DFT results

MoSe2(0001) covered by WS2(0001) | r²SCAN+rVV10 | work of separation 0.36 J/m2 | shortest nearest-neighbour distance across the interface 3.67 Å | interfacial dipole shift 0.04 eV
orthorhombic AgNpRbSe3 [Cmcm] | r²SCAN+rVV10 | per-atom electron population of the occupied Rb(4p) states 6.0 | Rb 4p-band center vs. VBM (occupied states) -10.59 eV | per-atom electron population of the occupied Ag(4d) states 9.7 | Ag 4d-band center vs. VBM (occupied states) -3.83 eV | per-atom electron population of the occupied Np(6d) states 2.3 | per-atom electron population of the occupied Np(5f) states 4.0
tetragonal Al4CaIrSi2 [P4/mmm] | DFT-PBEsol (remark: without LO-TO splitting) | ω_max(Γ) 452 cm^-1
orthorhombic Co3Eu2RuSi4 [C222], +3% uniaxial deformation along [010] | DFT-PBEsol | unit-cell parameter a 5.536 Å | b-axis length 10.17 Å | lattice parameter c 5.537 Å | density 7.398 g/cc | mean nearest-neighbor separation 2.423 Å | shortest Ru–X distance (X in the first shell) 2.322 Å